Computed values

[r2SCAN] HfZr2In in P4/mmm: unscreened plasma energy of free electrons = 3.77 eV, least unscreened plasma energy over polarisations = 3.65 eV, lowest plasmon = 16.06 eV, plasmonic quality −ε1/ε2 at 633 nm = 0.20, sunlight absorbed by an opaque piece = 38 %, daylight through a 10 nm film = 23 %
[r2SCAN] TaFe3B2 in P6/mmm: unscreened plasma energy of free electrons = 3.15 eV, least unscreened plasma energy over polarisations = 2.93 eV, lowest plasmon = 8.45 eV, plasmonic quality −ε1/ε2 at 633 nm = 0.00, sunlight absorbed by an opaque piece = 39 %, daylight through a 10 nm film = 22 %
[r2SCAN] Ca2AuZnSn2 in P-6m2: unscreened plasma energy of free electrons = 3.85 eV, least unscreened plasma energy over polarisations = 3.69 eV, lowest plasmon = 12.14 eV, sunlight absorbed by an opaque piece = 44 %, daylight through a 10 nm film = 20 %, width of hyperbolic range = 0.11 eV
[r2SCAN] CaNi6Ga6 in Immm: unscreened plasma energy of free electrons = 3.98 eV, least unscreened plasma energy over polarisations = 2.63 eV, lowest plasmon = 14.96 eV, plasmonic quality −ε1/ε2 at 633 nm = 0.60, sunlight absorbed by an opaque piece = 36 %, daylight through a 10 nm film = 33 %
[r2SCAN] MgNi4Si2 in I4/mcm: unscreened plasma energy of free electrons = 4.16 eV, least unscreened plasma energy over polarisations = 3.95 eV, lowest plasmon = 18.25 eV, plasmonic quality −ε1/ε2 at 633 nm = 0.43, sunlight absorbed by an opaque piece = 42 %, daylight through a 10 nm film = 38 %
[r2SCAN] ScCoB4 in Pbam: unscreened plasma energy of free electrons = 2.80 eV, least unscreened plasma energy over polarisations = 2.64 eV, lowest plasmon = 22.55 eV, sunlight absorbed by an opaque piece = 51 %, daylight through a 10 nm film = 30 %, width of hyperbolic range = 0.00 eV
[r2SCAN] Hf5Sn3Ge in P63/mcm: unscreened plasma energy of free electrons = 3.12 eV, least unscreened plasma energy over polarisations = 2.49 eV, lowest plasmon = 17.49 eV, sunlight absorbed by an opaque piece = 48 %, daylight through a 10 nm film = 23 %, width of hyperbolic range = 0.00 eV
[r2SCAN] SrCa2Pt2 in Cmc21: unscreened plasma energy of free electrons = 1.55 eV, least unscreened plasma energy over polarisations = 1.45 eV, lowest plasmon = 10.07 eV, plasmonic quality −ε1/ε2 at 633 nm = 0.15, sunlight absorbed by an opaque piece = 50 %, daylight through a 10 nm film = 44 %
[r2SCAN] SmPd2Ge in Pnma: unscreened plasma energy of free electrons = 2.29 eV, least unscreened plasma energy over polarisations = 1.75 eV, lowest plasmon = 13.12 eV, sunlight absorbed by an opaque piece = 46 %, daylight through a 10 nm film = 24 %, width of hyperbolic range = 0.00 eV
[r2SCAN] LaCoP in P6_3/mmc: unscreened plasma energy of free electrons = 2.98 eV, least unscreened plasma energy over polarisations = 1.43 eV, lowest plasmon = 14.85 eV, plasmonic quality −ε1/ε2 at 633 nm = 0.17, sunlight absorbed by an opaque piece = 48 %, daylight through a 10 nm film = 41 %
[r2SCAN] IrPtCuGa in F-43m: unscreened plasma energy of free electrons = 5.75 eV, lowest plasmon = 20.58 eV, plasmonic quality −ε1/ε2 at 633 nm = 0.11, sunlight absorbed by an opaque piece = 41 %, daylight through a 10 nm film = 25 %, mean interband ε2 from 800 to 2500 nm = 23
[r2SCAN] Hf3Pd2Zn4 in C2/m: unscreened plasma energy of free electrons = 4.13 eV, least unscreened plasma energy over polarisations = 3.31 eV, lowest plasmon = 14.93 eV, plasmonic quality −ε1/ε2 at 633 nm = 0.13, sunlight absorbed by an opaque piece = 39 %, daylight through a 10 nm film = 20 %
[r2SCAN] RuIrGaSi in F-43m: unscreened plasma energy of free electrons = 4.39 eV, lowest plasmon = 20.06 eV, sunlight absorbed by an opaque piece = 47 %, daylight through a 10 nm film = 31 %, mean interband ε2 from 800 to 2500 nm = 24
[r2SCAN] Ta4NiGa in P4/mcc: unscreened plasma energy of free electrons = 2.44 eV, least unscreened plasma energy over polarisations = 2.12 eV, lowest plasmon = 19.36 eV, sunlight absorbed by an opaque piece = 43 %, daylight through a 10 nm film = 18 %, width of hyperbolic range = 0.00 eV
[r2SCAN] AuTl2 in I4/mcm: unscreened plasma energy of free electrons = 5.26 eV, least unscreened plasma energy over polarisations = 4.60 eV, lowest plasmon = 9.99 eV, plasmonic quality −ε1/ε2 at 633 nm = 0.51, sunlight absorbed by an opaque piece = 29 %, daylight through a 10 nm film = 20 %
[r2SCAN+rVV10] Ba2PtS3 in Immm: unscreened plasma energy of free electrons = 2.73 eV, least unscreened plasma energy over polarisations = 0.32 eV, lowest plasmon = 11.22 eV, sunlight absorbed by an opaque piece = 71 %, daylight through a 10 nm film = 78 %, width of hyperbolic range = 0.93 eV
[r2SCAN] Nb2Ru in P-3m1: unscreened plasma energy of free electrons = 5.04 eV, least unscreened plasma energy over polarisations = 4.82 eV, lowest plasmon = 10.89 eV, plasmonic quality −ε1/ε2 at 633 nm = 0.14, sunlight absorbed by an opaque piece = 34 %, daylight through a 10 nm film = 9 %
[r2SCAN] La6ScMg5 in Cmmm: unscreened plasma energy of free electrons = 2.45 eV, lowest plasmon = 10.44 eV, plasmonic quality −ε1/ε2 at 633 nm = 0.38, sunlight absorbed by an opaque piece = 39 %, daylight through a 10 nm film = 28 %, width of hyperbolic range = 0.00 eV
[r2SCAN] NbV4In in F-43m: unscreened plasma energy of free electrons = 3.37 eV, lowest plasmon = 18.66 eV, plasmonic quality −ε1/ε2 at 633 nm = 0.10, sunlight absorbed by an opaque piece = 36 %, daylight through a 10 nm film = 19 %, mean interband ε2 from 800 to 2500 nm = 60
[r2SCAN] FePt6Zn in P4/mmm: unscreened plasma energy of free electrons = 5.65 eV, least unscreened plasma energy over polarisations = 5.51 eV, plasmonic quality −ε1/ε2 at 633 nm = 0.37, sunlight absorbed by an opaque piece = 32 %, daylight through a 10 nm film = 14 %, width of hyperbolic range = 0.00 eV
[r2SCAN] HfZrCu in Cmcm: unscreened plasma energy of free electrons = 3.57 eV, least unscreened plasma energy over polarisations = 3.16 eV, lowest plasmon = 15.73 eV, sunlight absorbed by an opaque piece = 41 %, daylight through a 10 nm film = 21 %, width of hyperbolic range = 0.00 eV
[r2SCAN] Y2Pd2Si in C2/c: unscreened plasma energy of free electrons = 2.07 eV, least unscreened plasma energy over polarisations = 1.95 eV, lowest plasmon = 13.88 eV, plasmonic quality −ε1/ε2 at 633 nm = 0.13, sunlight absorbed by an opaque piece = 45 %, daylight through a 10 nm film = 29 %
[r2SCAN] Sc2Zn16Ge in R3m: unscreened plasma energy of free electrons = 4.03 eV, least unscreened plasma energy over polarisations = 3.77 eV, lowest plasmon = 13.06 eV, sunlight absorbed by an opaque piece = 36 %, daylight through a 10 nm film = 14 %, width of hyperbolic range = 0.00 eV
[r2SCAN] CaAuGa in P-6m2: unscreened plasma energy of free electrons = 5.82 eV, lowest plasmon = 3.81 eV, width of clear window above plasmon = 0.00 eV, plasmonic quality −ε1/ε2 at 633 nm = 0.81, sunlight absorbed by an opaque piece = 32 %
[r2SCAN+rVV10] Sr6Sb3O2 in I4/mmm: unscreened plasma energy of free electrons = 1.85 eV, least unscreened plasma energy over polarisations = 1.12 eV, lowest plasmon = 1.17 eV, width of clear window above plasmon = 1.07 eV, sunlight absorbed by an opaque piece = 75 %, daylight through a 10 nm film = 82 %
[r2SCAN+rVV10] SrSbAs in Cmm2: unscreened plasma energy of free electrons = 3.41 eV, least unscreened plasma energy over polarisations = 1.19 eV, lowest plasmon = 13.25 eV, plasmonic quality −ε1/ε2 at 633 nm = 0.49, sunlight absorbed by an opaque piece = 49 %
[r2SCAN] Sc3RuPd2 in P4/mmm: unscreened plasma energy of free electrons = 5.14 eV, least unscreened plasma energy over polarisations = 4.58 eV, lowest plasmon = 11.02 eV, plasmonic quality −ε1/ε2 at 633 nm = 0.28, sunlight absorbed by an opaque piece = 41 %, daylight through a 10 nm film = 40 %
[r2SCAN] TaNb2Mo in P4/mmm: unscreened plasma energy of free electrons = 7.86 eV, least unscreened plasma energy over polarisations = 7.80 eV, lowest plasmon = 11.69 eV, plasmonic quality −ε1/ε2 at 633 nm = 0.09, sunlight absorbed by an opaque piece = 33 %, daylight through a 10 nm film = 19 %
[r2SCAN] Au5ZnSn in P4/mmm: unscreened plasma energy of free electrons = 7.05 eV, least unscreened plasma energy over polarisations = 6.87 eV, plasmonic quality −ε1/ε2 at 633 nm = 1.4, sunlight absorbed by an opaque piece = 22 %, daylight through a 10 nm film = 28 %, width of hyperbolic range = 0.00 eV
[r2SCAN] NiIrCu2 in P4mm: unscreened plasma energy of free electrons = 5.17 eV, least unscreened plasma energy over polarisations = 4.42 eV, plasmonic quality −ε1/ε2 at 633 nm = 0.68, sunlight absorbed by an opaque piece = 28 %, daylight through a 10 nm film = 19 %, width of hyperbolic range = 0.00 eV
[r2SCAN] Ru2NiSi in P4/mmm: unscreened plasma energy of free electrons = 4.75 eV, least unscreened plasma energy over polarisations = 4.68 eV, lowest plasmon = 21.42 eV, plasmonic quality −ε1/ε2 at 633 nm = 0.11, sunlight absorbed by an opaque piece = 39 %, daylight through a 10 nm film = 21 %
[r2SCAN] BaMg2Ga in Cmcm: unscreened plasma energy of free electrons = 3.15 eV, least unscreened plasma energy over polarisations = 2.85 eV, lowest plasmon = 9.92 eV, plasmonic quality −ε1/ε2 at 633 nm = 0.14, sunlight absorbed by an opaque piece = 43 %, daylight through a 10 nm film = 22 %